copper gallium ditelluride (I-42d, tetragonal) by HSE06 => computed bandgap including spin-orbit coupling 1.21 eV; vs measured: band gap 1.23 eV (chalcopyrite)
Cu2CdSnTe2.5S1.5 (I-42m, tetragonal), random alloy by HSE06 => computed band gap including spin-orbit coupling 0.65 eV, computed bowing constant of the band gap 0.56 eV, bowing parameter with spin-orbit coupling 0.27 eV